Calculated properties

Ba3CoV2O9 (P-3m1) / PBEsol / unit cell volume (15 atoms): 181.3 Å³
MgZn3O4 (Pm-3m) / SevenNet-0 (machine-learned potential) / unit cell volume: 80.52 Å³ / number of formula units Z: 1 / volume per atom: 10.06 Å³